Calculated properties

Ge0.938Pb0.062Se (Pnma), random alloy by HSE06 => band gap from the valence band maximum to the conduction band edge near k = (0, 0.38, 0) 1.47 eV, band gap from the valence band maximum to the conduction band edge near k = (0, 0.31, 0.23) 1.56 eV, gap from the valence-band maximum to the conduction-band edge at zone-boundary k = (0, 0.5, 0) 1.70 eV, band gap from the valence band maximum to the conduction band edge near k = (0, 0, 0.32) 1.82 eV
AlSb₁₋ₓAsₓ (x = 0.109) (F-43m), configurationally random alloy by HSE06 => energy separation between the VBM and the lowest conduction band at the L point 1.98 eV, band gap from the valence band maximum to the conduction band edge near k = (0.39, 0.39, 0.39) 2.06 eV